formula  symmetry  theory  remark  result
PtNi4  I4/mmm  DFT (LDA)  another spin order may be lower  total magnetic moment 2.60 μB/formula unit
Ca3Bi2O  Cmcm  DFT-HSE06  -  total spin moment 0.00 μB per formula unit
antiperovskite Co3ZnC  -  DFT-r2SCAN  -  magnetic moment 0.00 μB per formula unit
Ti4AlGe7  I-4m2  r2SCAN+rVV10  -  net moment per formula unit 0.00 μB
Fe3Ni  Fm-3m  DFT-HSE06  -  magnetic moment per formula unit 9.89 μB
Ge2SiO6  P42/mnm  DFT-r2SCAN  -  magnetic moment 0.00 μB per formula unit
BeAlSiO3N  P21/m  DFT-r2SCAN  -  net magnetic moment 0.00 μB per formula unit
CaGa2Te4  Cccm  r2SCAN+rVV10  -  net moment per formula unit 0.00 μB
Zr6N2H  Pnnm  DFT-r2SCAN  -  net moment per formula unit 0.00 μB
wollastonite (CaSiO3)  P-1  r2SCANh  -  total magnetic moment per formula unit 0.00 μ_B
Ti2AlN  P63/mmc  r2SCAN+rVV10  -  magnetic moment per formula unit 0.00 μB
CeGeO4  I41/a  r2SCAN+rVV10  -  total magnetic moment 0.00 μB/formula unit
BaHfWO6  Pnnm  DFT-r2SCAN  -  net magnetic moment 0.00 μB/formula unit
BaAgSF  Cmme  DFT-r2SCAN  -  net magnetic moment 0.00 μB per formula unit
Al2GeTe  I-42d  DFT-HSE06  -  net moment 0.00 μB/formula unit
orthorhombic GdAlO3  -  DFT-PBEsol  other calculations of this phase find no net moment  net moment per formula unit 7.0 μB
SrHfPtAu2  Pnma  DFT-r2SCAN  -  net magnetic moment 0.00 μB/formula unit
O'3-NaNiO2  C2/m  B3LYP  -  total magnetic moment per formula unit 1.0 μB
HfFe4Ge2  P42/mnm  DFT-PBEsol  -  net moment per formula unit 3.63 μB
cubic perovskite BaPaO3  -  DFT-r2SCAN  -  magnetic moment 0.00 μB/formula unit
zeta-Fe2N  -  DFT-PBE  other calculations of this phase find no net moment  net magnetic moment 2.98 μB per formula unit
Sc3VIr4  R-3m  DFT-r2SCAN  another spin order may be lower  total magnetic moment per formula unit 2.10 μ_B
WFe2  P63/mmc  DFT-r2SCAN  -  total spin moment 5.20 μB/formula unit
Cs3Cd2PuCl9  P-3m1  r2SCAN+U  -  total magnetic moment 0.00 μB per formula unit